DFT results

| crystal | space group | method | mean distance from the Hg site to its 3 nearest neighbours [Å] |
|---|---|---|---|
| La3Hg2Sn4 | C2/m | DFT (r2SCAN) | 2.867 |